DFT results

Task: estimate the GGA-PBEsol result for tetragonal YB<sub>5</sub>C (space group P4mm).
Answer: unit-cell volume 66.99 Å³, number of atoms in the cell 7 and volume per atom 9.571 Å³

Task: estimate the DFT-LDA result for beta-AlCo.
Answer: unit-cell volume 21.78 Å³, number of formula units Z 1 and volume per atom 10.89 Å³

Task: estimate the BLYP result for beta-NaFeO2-type InLiS<sub>2</sub>.
Answer: unit-cell volume 393.1 Å³ and number of atoms in the cell 16

Task: estimate the MACE-MPA-0 (machine-learned potential) result for tetragonal AgMgCa<sub>4</sub> (space group P4/mmm).
Answer: unit-cell volume 199.0 Å³ and number of formula units Z 1

Task: estimate the GGA-PBEsol result for Ta3Ge2Si4 (space group C222).
Answer: unit-cell volume (18 atoms) 266.3 Å³

Task: estimate the r2SCAN+rVV10 result for monoclinic AcEuCl<sub>4</sub> (space group C2/c).
Answer: unit-cell volume 680.9 Å³ and number of atoms in the cell 24

Q: What does r2SCAN meta-GGA give for monoclinic VTi<sub>2</sub>HfS<sub>8</sub> (space group P2/m)?
A: The unit-cell volume is 232.2 Å³, the number of atoms in the cell is 12 and the volume per atom is 19.35 Å³.

Q: What does GGA-PBE give for CuAu-ordered Ga<sub>2</sub>PAs?
A: The unit-cell volume is 88.94 Å³ and the number of formula units Z is 1.

Q: What does r2SCAN meta-GGA give for orthorhombic Ag<sub>3</sub>RbI<sub>6</sub> (space group Cmmm)?
A: The unit-cell volume (20 atoms) is 759.1 Å³ and the volume per atom is 37.96 Å³.

Q: What does PET-OMat-S (machine-learned potential) give for BaCu2SiTe4 (space group I222)?
A: The unit-cell volume (Z = 2) is 510.5 Å³ and the volume per atom is 31.91 Å³.

Task: estimate the PBE0-1/3 result for monoclinic AlGa<sub>2</sub>AsSe<sub>2</sub>S (space group Cm).
Answer: unit-cell volume (14 atoms) 336.3 Å³ and volume per atom 24.02 Å³

Q: What does r2SCAN meta-GGA give for fluorite-type Ga<sub>2</sub>Pt (space group Fm-3m)?
A: The unit-cell volume (Z = 4) is 209.1 Å³.

Task: estimate the r2SCAN meta-GGA result for rhombohedral ZrCaS<sub>3</sub> (space group R-3).
Answer: unit-cell volume (hexagonal axes, 30 atoms) 719.1 Å³ and volume per atom 23.97 Å³

Task: estimate the r2SCAN meta-GGA result for Zn3Tl2Se6 (space group R3).
Answer: unit-cell volume (hexagonal axes) 861.9 Å³ and number of formula units Z 3

Q: What does r2SCAN meta-GGA give for orthorhombic Au<sub>3</sub>Ba (space group Pmmm)?
A: The unit-cell volume (4 atoms) is 111.5 Å³.

Q: What does r2SCAN meta-GGA give for hexagonal ScCaCCl (space group P6<sub>3</sub>mc)?
A: The unit-cell volume (Z = 2) is 157.3 Å³ and the volume per atom is 19.66 Å³.

Task: estimate the GGA-PBE result for monoclinic PbGeSi<sub>8</sub> (space group Cm).
Answer: unit-cell volume 448.4 Å³ and number of atoms in the cell 20

Q: What does r2SCAN meta-GGA give for tetragonal SnCdNaKS<sub>4</sub> (space group I-4)?
A: The unit-cell volume (Z = 2) is 427.2 Å³.

Q: What does r2SCAN+rVV10 give for tetragonal VGeW (space group I4mm)?
A: The unit-cell volume is 86.03 Å³ and the number of formula units Z is 2.

Task: estimate the r2SCAN meta-GGA result for CsCu3MnSe4 (space group P21/m).
Answer: unit-cell volume 441.0 Å³ and number of atoms in the cell 18

Q: What does DFT-LDA give for rhombohedral ScBN<sub>2</sub> (space group R3m)?
A: The unit-cell volume (hexagonal axes, 12 atoms) is 114.8 Å³ and the volume per atom is 9.569 Å³.

Q: What does GGA-PBEsol give for monoclinic GaIn<sub>3</sub>Al<sub>2</sub>N<sub>2</sub>As<sub>4</sub> (space group Cm)?
A: The unit-cell volume is 492.8 Å³, the number of formula units Z is 2 and the volume per atom is 20.53 Å³.

Task: estimate the GGA-PBEsol result for TiCo2PtAl2 (space group Amm2).
Answer: unit-cell volume 153.9 Å³ and number of formula units Z 2

Q: What does GGA-PBE give for cubic perovskite NbSrO<sub>3</sub>?
A: The unit-cell volume is 66.99 Å³, the number of formula units Z is 1 and the volume per atom is 13.40 Å³.

Task: estimate the PET-MAD-S 1.6 (machine-learned potential) result for hexagonal Ta<sub>2</sub>Zr (space group P6<sub>3</sub>/mmc).
Answer: unit-cell volume 244.0 Å³ and number of atoms in the cell 12

Task: estimate the rev-vdW-DF2 result for monoclinic Zr<sub>2</sub>Hf<sub>2</sub>Se<sub>7</sub>Te (space group Pm).
Answer: unit-cell volume 308.5 Å³, number of formula units Z 1 and volume per atom 25.71 Å³

Q: What does OFR2 give for CaIrIn2 (space group Cmcm)?
A: The unit-cell volume (16 atoms) is 350.5 Å³.

Task: estimate the GGA-PBEsol result for monoclinic Ir<sub>3</sub>Si<sub>4</sub> (space group C2/m).
Answer: unit-cell volume (14 atoms) 213.5 Å³

Task: estimate the SevenNet-0+D3(BJ) (machine-learned potential) result for ZnHgI4 (space group P-4m2).
Answer: unit-cell volume (6 atoms) 226.8 Å³

Q: What does r2SCAN meta-GGA give for rhombohedral Al<sub>4</sub>AgCaGe<sub>2</sub> (space group R-3m)?
A: The unit-cell volume (hexagonal axes, Z = 3) is 489.1 Å³.

Q: What does SevenNet-0 (machine-learned potential) give for NaBaHfNbO6 (space group F-43m)?
A: The unit-cell volume (40 atoms) is 556.5 Å³.

Task: estimate the r2SCAN+rVV10 result for hexagonal Zr<sub>2</sub>Br<sub>3</sub>Cl<sub>3</sub> (space group P-62m).
Answer: unit-cell volume 231.1 Å³, number of formula units Z 1 and volume per atom 28.89 Å³